Computed values

With r2SCAN with HSE06 band edges, we obtain for CaPdP2O7 (space group Imma) (remark: only lower bounds) an n-type Fermi-level limit below the conduction band edge of 0.60 eV. With r2SCAN+rVV10 with HSE06 band edges, we obtain for InSiS3 (space group C2/m) an n-type Fermi-level limit below the conduction band edge of 0.89 eV.